{"formula": "Rb2Mg2InCl7", "sg": "I4/mmm", "xc": "r2SCAN+rVV10 shifted to the HSE06 gap", "refractive index at long wavelengths": 1.76, "electronic permittivity": 3.11, "refractive index at 589 nm": 1.80, "birefringence at long wavelengths": 0.003, "birefringence at 589 nm": 0.004, "Abbe number": 31}
{"formula": "NaWSbO6", "sg": "Imma, No. 74", "xc": "r2SCAN", "mean electron effective mass [electron masses]": 2.20}
{"formula": "Ni10HgAu", "sg": "C2/m, No. 12", "xc": "PBEsol", "lattice constant a [Å]": 7.225, "lattice constant b [Å]": 7.215, "lattice constant c [Å]": 5.669, "density [g/cm³]": 11.67, "mean distance to the nearest neighbour [Å]": 2.465, "β of the conventional cell [°]": 108.6}
{"formula": "Al5As3Se3", "sg": "Pmm2, No. 25", "xc": "r2SCAN + spin-orbit coupling", "r2SCAN gap with the coupling [eV]": 1.66}
{"formula": "glassy Sb24Se76", "xc": "r2SCAN+rVV10", "remark": "a learned potential made the glass", "harmonic heat capacity (100 K) [J/(g K)]": 0.212, "harmonic heat capacity (150 K) [J/(g K)]": 0.243, "harmonic heat capacity (200 K) [J/(g K)]": 0.257, "harmonic heat capacity (250 K) [J/(g K)]": 0.265, "harmonic heat capacity (300 K) [J/(g K)]": 0.269, "harmonic heat capacity (400 K) [J/(g K)]": 0.273}
{"formula": "Cs3AcV2S8", "sg": "P-3m1, No. 164", "xc": "r2SCAN+rVV10", "mean Bader basin volume (Cs) [Å³]": 39.3, "mean Bader basin volume (Ac) [Å³]": 24.4, "mean Bader basin volume (V) [Å³]": 9.8, "mean Bader basin volume (S) [Å³]": 36.8}
{"formula": "columbite-type magnesium metaniobate", "case": "Ti_Nb", "xc": "r2SCAN with HSE06 band edges", "transition level above valence band (+3/+2) [eV]": 0.70, "transition level below conduction band (+3/+2) [eV]": 4.50, "transition level above valence band (+2/+1) [eV]": 0.79, "transition level below conduction band (+2/+1) [eV]": 4.41}
{"formula": "C10H32CuN2O14P4", "sg": "P-1, No. 2", "xc": "r2SCAN+rVV10", "field gradient Vzz (N) [×10²¹ V/m²]": 2.81, "field gradient's asymmetry (N)": 0.10, "quadrupole coupling size (N) [MHz]": 1.39, "highest NQR line (N) [MHz]": 1.08, "field gradient Vzz (Cu) [×10²¹ V/m²]": -14.8, "field gradient's asymmetry (Cu)": 0.05}
{"formula": "CsTiCl5", "sg": "Imm2, No. 44", "xc": "r2SCAN+rVV10 shifted to the HSE06 gap", "refractive index at 589 nm (along a)": 1.82, "refractive index at 589 nm (along b)": 1.71, "refractive index at 589 nm (along c)": 1.74}
{"formula": "SnSi2As4", "sg": "P-42m, No. 111", "case": "neutral As_Sn, 28-atom host supercell", "xc": "r2SCAN", "calculated gap between filled and empty levels [eV]": 0.000}
{"formula": "Ti2Fe2CoGa", "sg": "P-3m1, No. 164", "xc": "r2SCAN", "net magnetic moment [μB per atom]": 0.0}
{"formula": "InGa7Sb8", "sg": "F-43m", "case": "electrons", "xc": "HSE06 + spin-orbit coupling", "Seebeck coefficient at 600 K (doping 1e+18 per cm³) [μV/K]": -219, "Seebeck coefficient at 600 K (doping 1e+19 per cm³) [μV/K]": -148, "Seebeck coefficient at 600 K (doping 1e+20 per cm³) [μV/K]": -129}
{"formula": "SrZn2F6", "sg": "P-31m, No. 162", "xc": "r2SCAN", "electron mass (in the ab plane) [m_e]": 0.52, "electron mass (along c) [m_e]": 0.58}
{"formula": "In4B4P2SbAs5", "sg": "I-42m", "xc": "HSE06", "remark": "doubtful: it includes the strain energy of another functional's geometry", "formation energy [eV per atom]": 0.1}
{"formula": "Ti5Co4Cu", "sg": "P4/mmm, No. 123", "xc": "PET-OMat-S (machine-learned potential)", "volume [Å³ per atom]": 13}
{"formula": "glassy Hf0.7Al0.3O0.74N0.74", "xc": "r2SCAN+rVV10", "remark": "a learned potential made the glass", "mean Born charge (Al) [e]": 2.88, "mean Born charge (Hf) [e]": 4.73, "mean Born charge (N) [e]": -3.11, "mean Born charge (O) [e]": -2.54}
{"formula": "HoNi4B", "sg": "P6/mmm", "xc": "r2SCAN", "interband ε2 (0.5 eV)": 79, "interband ε2 (0.75 eV)": 63, "interband ε2 (1 eV)": 45, "interband ε2 (1.25 eV)": 32, "interband ε2 (1.5 eV)": 28, "interband ε2 (2 eV)": 26}
{"formula": "AuInSn", "sg": "P4_2/mmc, No. 131", "xc": "r2SCAN", "resistivity times mean free path along worst axis [×10⁻¹⁶ Ω m²]": 14.4}
{"formula": "Tl3BeCl5", "sg": "I4/mcm", "xc": "HSE06", "calculated least direct gap [eV]": 4.52, "calculated band gap with spin-orbit coupling [eV]": 4.17, "calculated least direct gap with spin-orbit coupling [eV]": 4.26}
{"formula": "YCmS3", "sg": "Cmcm, No. 63", "xc": "r2SCAN", "field gradient Vzz (Y) [×10²¹ V/m²]": -3.03, "field gradient's asymmetry (Y)": 0.30}
{"formula": "Rh3Cu2Sb", "sg": "P-3m1, No. 164", "xc": "r2SCAN", "shear modulus [GPa]": 61, "Young's modulus [GPa]": 166}
{"formula": "BaF4", "sg": "P2_1/m, No. 11", "xc": "r2SCAN", "electron mass (at 20° from [101]) [m_e]": 1.2}
{"formula": "Zr4InC2Se", "sg": "P-6m2", "xc": "r2SCAN", "nearest neighbours (Zr–C) [Å]": 2.32, "nearest neighbours (Zr–Se) [Å]": 2.78, "nearest neighbours (Zr–In) [Å]": 3.18}
{"formula": "La2FeGeO6", "sg": "P-1, No. 2", "xc": "r2SCAN+U", "field gradient Vzz (La) [×10²¹ V/m²]": 9.63, "field gradient's asymmetry (La)": 0.76, "quadrupole coupling size (La) [MHz]": 48.0, "highest NQR line (La) [MHz]": 9.65, "field gradient Vzz (Fe) [×10²¹ V/m²]": 15.7, "field gradient's asymmetry (Fe)": 0.32}
{"formula": "Rb3TlF7", "sg": "Cm, No. 8", "xc": "r2SCAN", "net spin moment (with spin-orbit coupling) [μB per formula unit]": 1.00}
{"formula": "Zr2FeCo2", "sg": "Immm, No. 71", "xc": "r2SCAN", "net magnetic moment [μB per atom]": 0.0}
{"formula": "LiReO2F4", "sg": "P-42_1m, No. 113", "xc": "r2SCAN and r2SCAN+rVV10", "largest Pockels coefficient [pm/V]": 0.58, "largest n3r [pm/V]": 2.47, "largest n3r over the permittivity along the field [pm/V]": 0.38}
{"formula": "Na2Se2O7", "sg": "Fdd2, No. 43", "xc": "HSE06", "net magnetic moment [μB per atom]": 0.0}
{"formula": "cobalt monosilicide", "sg": "Pnma, No. 62", "case": "ε_biax = +2.4% in the (001) plane", "xc": "HSE06", "lowest optical phonon at the zone centre (negative if imaginary) [cm⁻¹]": -250.8}
{"formula": "Y3Zn9Al2", "sg": "C2/m, No. 12", "case": "Cd_Al, sublattice concentration 1/4", "xc": "PET-OMAD-S (machine-learned potential)", "substitution energy [eV]": 0.3}
{"formula": "Mg2La2Ag3AuIn2", "sg": "C2", "xc": "HSE06", "remark": "doubtful", "density of states within about 0.2 eV of the Fermi level [states/eV per atom]": 0.496}
{"formula": "GaVF6", "sg": "R-3, No. 148", "xc": "r2SCAN + spin-orbit coupling", "spin magnetisation [T]": 0.24}